First-principles data

Ga4La2NiSn2 (I4/mmm); r²SCAN; Ga 4s orbital occupancy per atom 1.2; gallium 4s band centre (filled states only, Fermi level at zero) -6.05 eV; Ga 4p orbital occupancy per atom 1.9; gallium 4p band centre (filled states only, Fermi level at zero) -3.08 eV; Sn 5s orbital occupancy per atom 1.3; tin 5s band centre (filled states only, Fermi level at zero) -7.58 eV
N4RhTi6 (Cmcm); r²SCAN; zz component of the Rh electric-field-gradient tensor in its principal axis system -9.15 ×10²¹ V/m²; asymmetry parameter of the electric field gradient at Rh 0.86